Computed values

compound; symmetry; method; result
gamma-SnF2; P41212; GGA-PBEsol; unit cell volume (Z = 4) 208.7 Å³
ZnNi2RuSc4; R-3m, #166; HSE; "unit cell volume (hexagonal axes) 399.2 Å³; number of atoms in the cell 24"
FeCu2Sn4; I4/mmm; GGA-PBEsol; "unit cell volume 257.2 Å³; number of formula units Z 2; volume per atom 18.37 Å³"
CoYLiH5; P4/nmm, #129; r²SCAN; unit cell volume (Z = 2) 152.6 Å³
MgGe2O5; Cmcm, #63; r²SCAN; unit cell volume (Z = 4) 338.2 Å³
Zn3Sc3N; Fd-3m, #227; r²SCAN; "unit cell volume 1726 Å³; number of atoms in the cell 112"
PbInScCl6; P312, #149; HSE; unit cell volume (Z = 1) 298.9 Å³
Cs2PbMnCl6; Fm-3m; r2SCAN+U+rVV10; "unit cell volume 1220 Å³; number of formula units Z 4"
C11b CuHf2; -; revPBE+D3; "unit cell volume 108.3 Å³; number of formula units Z 2; volume per atom 18.05 Å³"
ReK3H6; Fm-3m, #225; r²SCAN; "unit cell volume 623.6 Å³; number of formula units Z 4; volume per atom 15.59 Å³"
Sc2C3N6; C2/m, #12; GGA-PBEsol; "unit cell volume 236.3 Å³; number of atoms in the cell 22"
InRhVO6; Pmmn; r²SCAN; "unit cell volume 874.1 Å³; number of atoms in the cell 72"
AlSrF6; Fm-3m, #225; HSE; unit cell volume (32 atoms) 597.5 Å³
Mn7CoO8; F-43m, #216; r²SCAN; "unit cell volume (Z = 4) 806.4 Å³; volume per atom 12.60 Å³"
Ta3TiTe3I5; R3m, #160; r2SCAN+rVV10; unit cell volume (hexagonal axes, 36 atoms) 1047 Å³
Co5AlTa2; C222, #21; EAM (force field); unit cell volume (16 atoms) 207.9 Å³
ZrIn2Cl6; Fm-3m, #225; GGA-PBE; "unit cell volume 1076 Å³; number of atoms in the cell 36"
VTiSb; I4/mmm, #139; r²SCAN; unit cell volume (12 atoms) 214.8 Å³
Co11TiLu; Imm2, #44; GGA-PBE; unit cell volume (26 atoms) 319.5 Å³
VTaNb2Ge2; Immm, #71; SG4; unit cell volume (12 atoms) 190.9 Å³
BaMnPBi; I4/mmm, #139; GGA-PBEsol; "unit cell volume 418.8 Å³; number of atoms in the cell 16; volume per atom 26.17 Å³"
Si2GeSn; Cm, #8; GGA-PBEsol; unit cell volume (24 atoms) 571.5 Å³
RuAsTe; P21/c; BEEF-vdW; unit cell volume (Z = 4) 246.7 Å³
Be2ZnCd5S8; C2; SG4; "unit cell volume 665.8 Å³; number of formula units Z 2"
CoPtPd2; I-4m2; EAM (force field); "unit cell volume 110.6 Å³; number of formula units Z 2"
trinickel aluminide; Fm-3m, #225; optPBE-vdW; "unit cell volume 184.0 Å³; number of formula units Z 4"
Ge3C5; P-43m, #215; PET-OMat-S (machine-learned potential); unit cell volume (Z = 1) 82.80 Å³
NbRh3; Pm-3m; r2SCAN0; "unit cell volume 56.36 Å³; number of atoms in the cell 4; volume per atom 14.09 Å³"
magnesium dibromide; I-42d, #122; r2SCAN+rVV10; unit cell volume (12 atoms) 376.3 Å³
TaWMo; Fmm2; PET-MAD-S 1.6 (machine-learned potential); "unit cell volume 197.6 Å³; number of atoms in the cell 12"
Fe3(HPO4)2(OH)5·2H2O; P1, #1; r2SCAN+U+rVV10; "unit cell volume 265.1 Å³; number of atoms in the cell 31"
Nb11Cr2O8; I4/mmm, #139; r²SCAN; "unit cell volume (Z = 2) 566.2 Å³; volume per atom 13.48 Å³"